Computed values

r²SCAN gives tetragonal Ga5Mn2Zr in I4/mmm a R(450 nm) of 54 %, a R(550 nm) of 57 %, a R(633 nm) of 57 % and a R(650 nm) of 57 %.